Nb2Pd (Fmmm), -0.5% biaxial strain in the (100) plane
functional: HSE06 hybrid DFT
density of states within about 0.2 eV of the Fermi level: 0.546 states/eV per atom
mean Fermi velocity: 6.218 10⁵ m/s
energy relative to the unstrained cell: 0.353 meV/atom
mean in-plane stress, positive in tension: -0.753 GPa

SrIrPtAl5 (Imm2, no. 44)
functional: r2SCAN meta-GGA
states at the Fermi level: 0.39 per eV per atom